First-principles data

PtFe3 in R-3m / DFT (PBEsol) / conventional cell volume (hexagonal axes) 151.4 Å³ / number of formula units Z 3
hexagonal GePd6Si2 in No. 189 / r2SCAN meta-GGA / conventional cell volume (Z = 1) 130.2 Å³
orthorhombic GeO4Sr2 in No. 70 / r2SCAN meta-GGA / conventional cell volume (Z = 8) 902.8 Å³
triclinic Ag8BeCa3O48V16 in No. 1 / DFT (PBEsol) / conventional cell volume (76 atoms) 1041 Å³
CePa9O20 in P-1 / r2SCAN meta-GGA / conventional cell volume (30 atoms) 412.2 Å³
trigonal FMoO in No. 156 / r²SCAN+U+rVV10 / conventional cell volume 38.07 Å³ / number of formula units Z 1
AuCu3Ge4 in P2/m / PET-OMAD-S (machine-learned potential) / conventional cell volume 128.4 Å³ / number of formula units Z 1
Co2NiIrAl4 in R-3m / r2SCAN meta-GGA / conventional cell volume (hexagonal axes) 293.8 Å³ / number of formula units Z 3 / volume per atom 12.24 Å³
tetragonal BiF2O2Y in No. 115 / optB88-vdW / conventional cell volume 86.94 Å³ / number of atoms in the cell 6 / volume per atom 14.49 Å³
tetragonal CdSb2 in No. 98 / TM / conventional cell volume 365.8 Å³ / number of atoms in the cell 12
orthorhombic Sb2Sc3Se in No. 71 / r2SCAN meta-GGA / conventional cell volume (12 atoms) 285.4 Å³ / volume per atom 23.78 Å³
trigonal Al5Ni in No. 164 / DFT (PBEsol) / conventional cell volume (Z = 1) 88.97 Å³
rhombohedral AsCa2I in No. 166 / r²SCAN+rVV10 / conventional cell volume (hexagonal axes) 364.9 Å³ / number of formula units Z 3 / volume per atom 30.41 Å³
Cs2Li4PSb in Pmm2 / HSE06 hybrid DFT / conventional cell volume 227.0 Å³ / number of formula units Z 1
triclinic Ag2Br8MnRb in No. 2 / r²SCAN+U+rVV10 / conventional cell volume (Z = 1) 353.9 Å³
hexagonal AlOSc3 in No. 194 / r²SCAN+rVV10 / conventional cell volume 335.4 Å³ / number of atoms in the cell 20 / volume per atom 16.77 Å³
wurtz-stannite CdGeLi2O4 / DFT (PBEsol) / conventional cell volume 186.2 Å³ / number of atoms in the cell 16
monoclinic GaO3Sb in No. 8 / MACE-MPA-0 (machine-learned potential) / conventional cell volume 139.6 Å³ / number of atoms in the cell 10 / volume per atom 13.96 Å³
triclinic Al5As2Ga2In3Sb8 in No. 1 / r2SCAN meta-GGA / conventional cell volume 589.2 Å³ / number of formula units Z 1
monoclinic Co3Fe in No. 12 / DFT (PBEsol) / conventional cell volume (8 atoms) 84.65 Å³ / volume per atom 10.58 Å³
MnCrS2 in R3m / r2SCAN meta-GGA / conventional cell volume (hexagonal axes, 48 atoms) 996.0 Å³
Ba2Zn4Ga3Ge in P-4m2 / r2SCAN meta-GGA / conventional cell volume (Z = 1) 218.9 Å³
γ-Cu2O7V2 / r²SCAN+U / conventional cell volume 268.4 Å³ / number of formula units Z 2
tetragonal MgPt2Ta in No. 123 / MACE-MPA-0 (machine-learned potential) / conventional cell volume (4 atoms) 64.63 Å³